InBiTa₂O₈ (P1̄, No. 2) | r2SCAN meta-GGA | cell volume V 306.0 Å³ | number of atoms in the cell 24
MgZr₅V₄F₃₀ (R3̄, No. 148) | r2SCAN+U | cell volume V (hexagonal axes, Z = 3) 1962 Å³
TiWRu₃Co₃ (P4̄m2, No. 115) | DFT (PBEsol) | cell volume V (Z = 1) 100.1 Å³
SbSCl (R3m, No. 160) | r2SCAN+rVV10 | cell volume V (hexagonal axes) 240.0 Å³ | number of atoms in the cell 9
Ca₃MgGe₆ (Pm, No. 6) | HSE06 hybrid DFT | cell volume V 267.0 Å³ | number of formula units Z 1
Ca₅LaIn₆ (Cmmm, No. 65) | r2SCAN meta-GGA | cell volume V (24 atoms) 690.7 Å³
Ga₃S₄ (C2/m, No. 12) | DFT (PBEsol) | cell volume V 255.2 Å³ | number of atoms in the cell 14
TiTa₃NbC₅ (Imm2, No. 44) | PET-OMAD-S (machine-learned potential) | cell volume V (20 atoms) 215.2 Å³
CrSeS (P6̄m2, No. 187) | r2SCAN+rVV10 | cell volume V (Z = 2) 111.7 Å³
pyrite FeS2 (Pa-3) | revPBE+D3 | cell volume V (12 atoms) 150.7 Å³ | volume per atom 12.56 Å³
Ba2Sr4TiO8 (I4/mmm) | DFT (PBEsol) | cell volume V 529.9 Å³ | number of formula units Z 2
rhombohedral perovskite KNbO₃ | r2SCAN meta-GGA | cell volume V (hexagonal axes) 195.2 Å³ | number of atoms in the cell 15 | volume per atom 13.01 Å³
FeB-type YPt | r2SCAN0 | cell volume V (8 atoms) 175.5 Å³ | volume per atom 21.94 Å³
LiHg₂AlTe₄ (Pmn2₁, No. 31) | r2SCAN+rVV10 | cell volume V (16 atoms) 515.0 Å³
Ag3Rh3Cu6Al4 (Cm) | MACE-MPA-0 (machine-learned potential) | cell volume V (Z = 2) 451.1 Å³ | volume per atom 14.10 Å³
Ta₅Mn₃ (P4/mmm, No. 123) | r2SCAN meta-GGA | cell volume V (Z = 1) 121.2 Å³